DFT results

Calculations on WMoSiGe3 [#8] with PBEsol+DMFT yield a linear specific heat coefficient γ of 2.244 mJ/(mol K²).
With PBEsol+DMFT, we obtain for NbRh2Al3 [P4/mmm] a linear specific heat coefficient γ of 6.438 mJ/(mol K²).
With PBEsol+DMFT, we obtain for ZrTiGe2Te2 [#99] a linear specific heat coefficient γ of 2.862 mJ/(mol K²).
Calculations on Ti3IrCo2 [#164] with PBEsol+DMFT yield a linear specific heat coefficient γ of 38.520 mJ/(mol K²).
With PBEsol+DMFT, we obtain for Zr2CoSi3 [#194] a linear specific heat coefficient γ of 6.540 mJ/(mol K²).
Calculations on NbSi [#62] with PBEsol+DMFT yield a linear specific heat coefficient γ of 2.988 mJ/(mol K²).
With PBEsol+DMFT, we obtain for CoBiTe [#31] a linear specific heat coefficient γ of 4.020 mJ/(mol K²).
Calculations on RuFeP2 [#11] with PBEsol+DMFT yield a linear specific heat coefficient γ of 8.412 mJ/(mol K²).
Calculations on Ni7Ag [#225] (lattice fixed to that of Cu7Ag) with PBEsol+DMFT yield a linear specific heat coefficient γ of 229.60 mJ/(mol K²).
With PBEsol+DMFT, we obtain for CoPtCu [#107] a linear specific heat coefficient γ of 64.77 mJ/(mol K²).
Calculations on FeWB4 [Immm] with PBEsol+DMFT yield a linear specific heat coefficient γ of 21.492 mJ/(mol K²).
With PBEsol+DMFT, we obtain for TiPtPdZn [I-4m2] a linear specific heat coefficient γ of 2.596 mJ/(mol K²).
Calculations on MoSi [#129] with PBEsol+DMFT yield a linear specific heat coefficient γ of 1.532 mJ/(mol K²).
Calculations on HfTiMoCo [P4mm] (on the lattice of HfTiMoPt) with PBEsol+DMFT yield a linear specific heat coefficient γ of 14.016 mJ/(mol K²).
Calculations on TiAg3 [#139] with PBEsol+DMFT yield a linear specific heat coefficient γ of 16.904 mJ/(mol K²).
Calculations on Co6Zn3Sn2Pb [#71] with PBEsol+DMFT yield a linear specific heat coefficient γ of 47.23 mJ/(mol K²).